According to vdW-DF, HfRuIr6 (P4/mmm) has a unit cell volume (8 atoms) of 124.2 Å³ and a volume per atom of 15.53 Å³.
According to PET-OMat-S (machine-learned potential), W4Al4BiSb3 (Imm2) has a unit cell volume (Z = 2) of 426.7 Å³.